We ran r2SCAN+rVV10 on CdAs₂ (I4₁22) and found that its conventional cell volume (Z = 4) is 298.8 Å³. When HfPdGe (Pnma) is calculated with r2SCAN meta-GGA, the cell volume (Z = 4) is 201.1 Å³. We ran SevenNet-0 (machine-learned potential) on LiMnN (Pmn21) (remark: doubtful: it relaxed to a cell whose proportions differ from the given one's by over 8%) and found that its volume of the conventional unit cell (Z = 2) is 57.48 Å³ and its volume per atom is 9.579 Å³. When Fr3CsAt4 (Im-3m) is calculated with r2SCAN meta-GGA, the unit cell volume (Z = 2) is 872.5 Å³ and the volume per atom is 54.53 Å³. When Ag₃CsSe₂ (C2/m) is calculated with r2SCAN+rVV10, the cell volume V is 613.9 Å³ and the number of atoms in the cell is 24. We ran optPBE-vdW on Au₃Pt₂Ba (Cmmm) and found that its volume of the unit cell (12 atoms) is 260.4 Å³. When NiCu₃O₆ (C2/m) is calculated with r2SCAN+U, the unit cell volume is 209.0 Å³ and the number of atoms in the cell is 20. When Ta₂SC (P6₃/mmc) is calculated with r2SCAN meta-GGA, the unit cell volume is 109.7 Å³, the number of formula units Z is 2 and the volume per atom is 13.71 Å³.